Simulation summary

Crystal; Symmetry; System; Functional; Remark; E_vac − E_F [eV]
Bi4 Ga1 In3(210) surface; #215; -; r2SCAN+rVV10; -; 4.25
EuRu2Si2; I4/mmm; (103) surface, ending in Ru over Si; r2SCAN meta-GGA; -; 4.02
Pt2 Ta1(001) surface; #139; d_slab = 12.6 Å; DFT (PBEsol); -; 5.46
C1 O1 Ti2(10-17) surface; #166; -; r2SCAN meta-GGA; -; 3.33
As3 Ge1 Zn2(13-1) surface; #9; half a layer of As termination above Zn2Ge; r2SCAN meta-GGA; -; 5.21
Ca1 In4 Mg1 Ni2(010) surface; #38; d_slab = 6.3 Å; HSE06 hybrid DFT; -; 3.73
L12 TaIr3(110) surface; #221; half a layer of Ir termination above TaIr; r2SCAN meta-GGA; -; 4.43
Au1 Ca1 Rh1(121) surface; #74; -; r2SCAN meta-GGA; -; 3.55
Ge1 Hf1(210) surface; #62; -; r2SCAN meta-GGA; -; 4.17
Au6 O1 Rb12(0001) surface; #148; -; r2SCAN+rVV10; -; 1.95
B2 zirconium cobalt(100) surface; #221; Zr termination above Co; r2SCAN meta-GGA; -; 3.98
Ho3 N4 O1 P1(100) surface; #140; Ho termination above 2 N; r2SCAN meta-GGA; The ionisation energy lies outside the usual range, so it may be wrong; 1.44